First-principles data

Q: What does r2SCAN+rVV10 give for Ni2WO5 (space group P-1)?
A: The volume of the unit cell (32 atoms) is 329.3 Å³ and the volume per atom is 10.29 Å³.

Q: What does hybrid DFT (HSE06) give for Ni7PtAl4 (space group Pm)?
A: The volume of the unit cell (12 atoms) is 140.2 Å³ and the volume per atom is 11.68 Å³.

Q: What does DFT (r2SCAN) give for TaP (space group P-6m2)?
A: The volume of the conventional unit cell is 31.58 Å³ and the number of atoms in the cell is 2.

Q: What does r2SCAN+rVV10 give for Ta3NbNi2 (space group Fmm2)?
A: The volume of the unit cell is 368.6 Å³, the number of formula units Z is 4 and the volume per atom is 15.36 Å³.